Computed values

formula	theory	result
rhombohedral InSe(0001)/tetragonal SrHCl(001)	r2SCAN+rVV10 with HSE06 band edges	VBO (InSe − SrHCl) 1.30 eV; CBO (InSe − SrHCl) -2.62 eV
rhombohedral B(01-12)/orthorhombic BeSiN2(010)	r2SCAN+rVV10 with HSE06 band edges	VBO (B − BeSiN2) 3.58 eV; CBO (B − BeSiN2) -0.872 eV
trigonal MgCl2(0001)/α-NaFeO2-type KBiS2(10-14), fit 2	r2SCAN+rVV10 with HSE06 band edges	VBO (MgCl2 − KBiS2) -3.96 eV; CBO (MgCl2 − KBiS2) 1.34 eV
cubic Xe(100)/sodalite-type Ca4Al6O13(100)	r2SCAN+rVV10 with HSE06 band edges	VBO (Xe − Ca4Al6O13) -1.92 eV; CBO (Xe − Ca4Al6O13) -0.546 eV
orthorhombic GeS(001)/tetragonal InGaAs2(100) [zincblende (110)]	r2SCAN+rVV10 with HSE06 band edges	VBO (GeS − InGaAs2) -0.212 eV; CBO (GeS − InGaAs2) 0.918 eV
I-42d AgInSe2(101) on P42/ncm AuBr(001)	r2SCAN+rVV10 with HSE06 band edges	VBO (AgInSe2 − AuBr) 0.09 eV; CBO (AgInSe2 − AuBr) -1.53 eV
P21/c Ca3WO6(010) on Fd-3m Si(110), fit 2	r2SCAN+rVV10 with HSE06 band edges	VBO (Ca3WO6 − Si) -3.10 eV; CBO (Ca3WO6 − Si) 0.404 eV
orthorhombic BiVO4(010)/orthorhombic perovskite YScO3(110)	r2SCAN+rVV10 with HSE06 band edges	VBO (BiVO4 − YScO3) -0.31 eV; CBO (BiVO4 − YScO3) -3.06 eV
orthorhombic KO(110)/cubic GaAs(110)	r2SCAN+rVV10 with HSE06 band edges	VBO (KO − GaAs) -0.430 eV; CBO (KO − GaAs) 2.50 eV
cubic AlSb(110)/orthorhombic Ca2Ge(011)	r2SCAN+rVV10 with HSE06 band edges	VBO (AlSb − Ca2Ge) -0.563 eV; CBO (AlSb − Ca2Ge) 0.296 eV
tetragonal AgTaF6(001)/monoclinic BiVO4(010)	r2SCAN+rVV10 with HSE06 band edges	VBO (AgTaF6 − BiVO4) -0.802 eV; CBO (AgTaF6 − BiVO4) 1.26 eV
zircon-type HfSiO4(110)/orthorhombic Ba3P4(100)	r2SCAN+rVV10 with HSE06 band edges	VBO (HfSiO4 − Ba3P4) -4.32 eV; CBO (HfSiO4 − Ba3P4) 1.90 eV